Q: What does PBEsol+DMFT give for Co3Ti5 in P4/mmm?
A: The Sommerfeld coefficient γ is 27.920 mJ/(mol K²).

Task: estimate the PBEsol+DMFT result for Pd4Mo in I4/m (under biaxial strain of +1% in the (001) plane).
Answer: Sommerfeld coefficient γ 12.150 mJ/(mol K²)